Computed values

PET-OMAD-S (machine-learned potential) run on ScNbO4 in #115 finished: conventional cell volume = 62.53 Å³, number of formula units Z = 1, volume per atom = 10.42 Å³
PET-OMat-S+D3(BJ) (machine-learned potential) run on TaVO5 in #11 finished: volume of the conventional unit cell = 183.8 Å³, number of atoms in the cell = 14
r²SCAN run on Sr2ZnGe2 in C2/m finished: volume of the conventional unit cell = 503.8 Å³, number of formula units Z = 4
GGA-PBEsol run on Ti4InSn in #187 finished: conventional cell volume (6 atoms) = 106.3 Å³, volume per atom = 17.72 Å³
r²SCAN+rVV10 run on Sc2SbS7 in #5 finished: unit cell volume = 932.8 Å³, number of atoms in the cell = 40
r²SCAN+rVV10 run on Y5Bi2 in #15 finished: unit cell volume = 864.6 Å³, number of atoms in the cell = 28
GGA-PBE run on BaYCo2O5 in P4/mmm finished: volume of the unit cell (Z = 1) = 112.3 Å³
MS2 run on MgCu2In in #225 finished: unit cell volume (Z = 4) = 245.9 Å³, volume per atom = 15.37 Å³